Simulation summary

PtSeS/WSi2N4 vdW heterojunction
functional: r²SCAN+rVV10
E_bind: 17.77 meV Å⁻²
interlayer separation: 3.306 Å
potential step due to the interface dipole: 0.169 eV